Simulation summary

Q: What does r²SCAN give for CuFO₃V (No. 2) (at 600 K)?
A: The third-order force as a percentage of the second-order force for classical thermal displacements is 22, the percent of heat-carrying phonon scattering due to four-phonon processes is 16 and the percent of lattice heat conduction due to interband phonon tunneling is 26.

Task: estimate the r²SCAN result for IrNa₆O₈ (No. 2).
Answer: n(Ir 5d) per atom summed over filled states 5.8, occupied Ir 5d band center relative to the Fermi level -5.72 eV, n(O 2p) per atom summed over filled states 4.8 and occupied O 2p band center relative to the Fermi level -2.86 eV